DFT results

WMoN2 (Pnnm); LDA (remark: doubtful: the cells may differ in a second way, such as a distortion that only some of them made, so their differences needn't come from the stated change); unit cell volume 78.02 Å³; number of formula units Z 2
anti-NiAs-type NbN; PBEsol; unit cell volume (Z = 2) 41.70 Å³
CsRb3Pd2Se4 (Cm); PBEsol; volume of the conventional unit cell 586.5 Å³; number of formula units Z 2
Ti3Cu4 (I4/mmm); EAM (force field) (remark: doubtful: it relaxed to a cell whose proportions differ from the given one's by over 8%); cell volume (Z = 2) 202.1 Å³
KSe (P-62m); PBEsol; unit-cell volume (12 atoms) 402.8 Å³
ZrGeTe3 (Pnma); r2SCAN+rVV10; unit-cell volume 635.8 Å³; number of formula units Z 4
Cs4RbAt5 (Immm); r2SCAN+rVV10; unit cell volume 1169 Å³; number of formula units Z 2
InGa3Te4 (P3m1); PET-OMat-S+D3(BJ) (machine-learned potential); volume of the conventional unit cell 248.6 Å³; number of formula units Z 1
Fe3Cu (P63/mmc); SevenNet-l3i5 (machine-learned potential); unit cell volume (Z = 2) 94.93 Å³
Ga28Al3SbO48 (P1); r2SCANh; unit-cell volume 838.4 Å³; number of formula units Z 1
Sn15GeH64 (P1); rev-vdW-DF2; unit cell volume (80 atoms) 1266 Å³; volume per atom 15.82 Å³
SnSiO4 (P21); SevenNet-l3i5+D3(BJ) (machine-learned potential); volume of the unit cell 171.7 Å³; number of formula units Z 2; volume per atom 14.31 Å³